DFT results

Task: estimate the DFT-PBEsol result for SrBe2PAs (space group I4mm).
Answer: harmonic average of the effective mass of holes over crystal directions 0.173 m₀, Voigt–Reuss–Hill shear modulus 37.55 GPa, VRH-averaged elastic modulus E 95.76 GPa, elastic stiffness constant C11 173.9 GPa and elastic stiffness constant C12 11.83 GPa

Q: What does r2SCAN+D4 give for Cs2TlCl5 (space group I4mm)?
A: The harmonic average of the effective mass of holes over crystal directions is 2.226 m₀.